| crystal | space group | case | theory | defect's deepest level, from the nearer band edge [eV] |
|---|---|---|---|---|
| orthorhombic CaZrO3 | Pnma | interstitial Al | r²SCAN, against HSE06's band edges | 0.59 |